Computed values

pyroxene-type BiGaO₃ was studied in the RPA on two polymorphs, where its correction by the RPA to the energy above the start equals 0.0 meV per atom and its energy above the start by the RPA equals 0.0 meV per atom.

clinoenstatite (magnesium metasilicate) (P2₁/c) was studied in the RPA on two polymorphs, where its correction by the RPA to the energy above the start equals 0.0 meV per atom, its energy above the start by the RPA equals 0.0 meV per atom and its lowering by the RPA of the energy above the start equals 0.0 meV per atom.